Calculated properties

H$_{2}$Li$_{2}$P$_{2}$Zn$_{3}$ (space group P1); the learned potential PET-MAD, at its own relaxed structure and not DFT's; volume V after geometry optimisation with a machine-learned force field 16.01 Å³/atom; MLIP formation energy (MLIP-relaxed structures) -0.405 eV per atom; ML-potential decomposition energy (negative if stable, all structures relaxed with the same potential) 41 meV/atom